r²SCAN+rVV10 predicts that Ba3Bi4 [Cmcm, No. 63] has a density of states at the Fermi level of 0.22 per eV per atom.
DFT-r2SCAN predicts that Fe2TaAl [I4/mmm, No. 139] has an elastic shear modulus of 160 GPa and a Young's modulus of 393 GPa.
OFR2 predicts that Y4O [Pm-3m] (on the lattice of La4O) has a density of states within about 0.2 eV of the Fermi energy of 1.597 states/eV per atom.
r²SCAN+rVV10 predicts that C16H15FN2O4 [P-1] has a F-site V_zz of 27.5 ×10²¹ V/m² and a F-site field-gradient asymmetry parameter of 0.19.
DFT-r2SCAN gives a (210) slab of Ru4Al3B2 [P4/mmm, No. 123] (outermost layer a half-occupied layer of Ru2Al, subsurface B) an E_vac − E_F of 4.54 eV.
DFT-r2SCAN gives Zr2Rh5GaB2 [P4/mbm, No. 127] a R at λ = 450 nm of 45 %, a R at λ = 550 nm of 51 %, a R at λ = 633 nm of 53 % and a R at λ = 650 nm of 54 %.
r²SCAN+rVV10 predicts that Ta6O13(TeO3)2 [P63/m, No. 176] has a mean Bader atomic volume of tantalum of 8.9 Å^3, a mean Bader atomic volume of tellurium of 15.8 Å^3 and a mean Bader atomic volume of oxygen of 13.4 Å^3.
DFT-r2SCAN gives a (110) slab of zinc-blende MnTe a γ_surf of 0.40 J/m^2.
DFT-r2SCAN predicts that Na2(H2SeO3)(SeO4)·H2O [Cmc21] has a refractive index for light polarized along the a axis of 1.628, a refractive index n_b (E ∥ b) of 1.595 and a n_c of 1.585.
DFT-r2SCAN predicts that Mg5HfIr6 [Cmmm] has a total DOS at the Fermi energy calculated with SOC of 0.39 per eV per atom and an E_coh with spin-orbit coupling of 4.93 eV/atom.
r²SCAN+rVV10 predicts that C14H18F4I2N2S2 [P-1, No. 2] has a mean Bader charge on carbon atoms of 0.22 e, a mean Bader charge on hydrogen atoms of 0.08 e, a mean Bader charge on nitrogen atoms of -1.09 e, a mean Bader charge on sulfur atoms of -0.04 e, a mean Bader charge on iodine atoms of 0.28 e and a mean Bader charge on fluorine atoms of -0.69 e.
DFT-r2SCAN gives CoRuAlSi [Pmmm] a theoretical band-gap energy of 0.00 eV.
r²SCANh gives CsOH [Cmc21] a theoretical band-gap energy of 5.37 eV.
r²SCAN with HSE06 band edges gives the H_i defect in chalcopyrite Ga2AsP [I-42d, No. 122] (optimal growth conditions for forming the defect) a defect formation energy at mid-gap of 2.28 eV.
DFT-r2SCAN predicts that BaSi2 [P6/mmm] (-1% uniaxial strain along [11-20]) has an average strain perpendicular to the loading direction of 0.435 %.
r²SCAN+U gives FeP4O12 [Pnma, No. 62] a hole effective mass along [100] of 6.2 m_0, an effective hole mass along the crystallographic c axis of 20 m_0 and a b-axis hole mass m_h,b of 21 m_0.
DFT-r2SCAN predicts that Sr3MgSi2O8 [C2/c] (at 600 K) has a lattice thermal conductivity of 1.4 W/m-K, a κ_L (isotopically pure) of 1.4 W/m-K, a lattice thermal conductivity of a polycrystal with 100 nm grains of 1.3 W/m-K, a lattice heat diffusivity of 0.47 mm²/s, a volumetric specific heat at constant volume of 2.93 MJ/(m³ K) and a C_v-weighted anharmonic phonon linewidth as % of frequency of 7.6.
r²SCAN+DMFT at 600 K with a fixed double counting predicts that MoMn3Ga2C2 [P3m1, No. 156] (double counting: fixed, bands: r2scan, kelvin: 600) has a magnetic-ion contribution to the states at the poorer edge of the DMFT gap (0 if there is no gap or a wide band sets it) of 0.00 %.
DFT-r2SCAN predicts that LaTaO4 [C2/c] has a La-site V_zz of -9.55 ×10²¹ V/m², a La-site field-gradient asymmetry parameter of 0.87, a modulus of the lanthanum nuclear quadrupole coupling e²Qq/h of 47.6 MHz, a highest La NQR frequency of 9.37 MHz, a Ta-site V_zz of -25.6 ×10²¹ V/m² and a Ta-site field-gradient asymmetry parameter of 0.05.
r²SCAN+rVV10 gives CoTaSe2 [P21/c] a Co–Se nearest-neighbor distance of 2.38 angstrom and a Ta–Se nearest-neighbor distance of 2.60 angstrom.
r²SCAN+rVV10 gives TeO2F2 [P4/mmm] an electron effective mass for density of states calculations of 0.54 m_0, an effective density of states in the conduction band at 300 K of 9.9e+18 per cm³, an effective hole mass of 1.2 m_0, a m_h* (DOS) of 3.0 m_0, a VB effective density of states at 300 K of 1.3e+20 per cm³ and an E(VB) − E(VB−1) of 1.12 eV.
r²SCAN+rVV10 predicts that FeZr6Cl14 [Cmce, No. 64] (at T = 600 K) has a κ_lat (a axis) of 0.83 W/m-K, a phonon thermal conductivity along b of 0.71 W/m-K and a κ_ph ∥ c of 0.92 W/m-K.
r²SCAN+U predicts that Co and O on each other's sites in wurtzite CoO [P63mc] (charge: 0) has a formation energy of a pair of neighbouring anti-site defects of 11.80 eV.
r²SCAN+rVV10 predicts that C6H10N3O11P2Tb [C2/c, No. 15] (remark: 4f levels left out) has a hull distance of 304 meV/atom and a volumetric mass density of 2.55 g/cc.
r²SCAN+rVV10 gives a tetragonal AlInP2(100) [zincblende (110)]/tetragonal Ga2Te5(121) junction an interface separation energy of 0.596 J/m^2, a minimum interfacial distance of 2.29 angstrom and an interface dipole barrier of -0.216 eV.
r²SCAN+rVV10 with HSE06 band edges predicts that the Se_As defect in As2SO6 [P21212, No. 18] has a number of unpaired spins in charge state +1 of 0.00, a number of unpaired spins in charge state 0 of 1, a number of unpaired spins in charge state -1 of 0.00 and a number of unpaired spins in charge state -3 of 0.00.
DFT-PBEsol predicts that Hf2S3 [C2/m, No. 12] has a K_0 of 91 GPa.
r²SCAN + SOC predicts that negative charge carriers (e⁻) in NASICON-type AgSn2(PO4)3 has a thermoelectric power at 600 K and a carrier density of 1e+18 cm⁻³ of -471 μV K⁻¹, a thermoelectric power at 600 K and a carrier density of 1e+19 cm⁻³ of -276 μV K⁻¹ and a thermoelectric power at 600 K and a carrier density of 1e+20 cm⁻³ of -108 μV K⁻¹.
DFT-r2SCAN predicts that FeNi5 [P4/mmm, No. 123] has a transverse sound velocity v_t of the polycrystalline aggregate of 3.342 km/s and a θ_D from elastic constants of 503.6 K.
DFT-r2SCAN predicts that La2Pd3Zn4Al [P-4m2, No. 115] has a ρλ product along the least favorable axis of 30.0 ×10⁻¹⁶ Ω m².
r²SCAN + SOC predicts that K7O2I2Br [I4/mmm, No. 139] has a spin splitting of the valence band of 0.00 meV, a valence-band spin-splitting coefficient α of 0.00 eV Å, a spin splitting Δ_CB of 0.00 meV and a coefficient α of the linear-in-k spin splitting in the conduction band of 0.00 eV Å.
DFT-r2SCAN predicts that a (001) slab of Sn3AsTe2 [C2/m, No. 12] (t_film = 19.7 Å) has a γ_surf of 0.21 J/m^2.